crystal; space group; method; result
tetragonal PdVO₄; I4₁md, #109; r2SCAN meta-GGA; "average phonon frequency of the Pd atoms 257 cm⁻¹; average phonon frequency of the V atoms 260 cm⁻¹; average phonon frequency of the O atoms 457 cm⁻¹"
monoclinic Au₂SeS; Cm, #8; r²SCAN+rVV10; "average phonon frequency of the Au atoms 93 cm⁻¹; average phonon frequency of the Se atoms 177 cm⁻¹; average phonon frequency of the S atoms 287 cm⁻¹"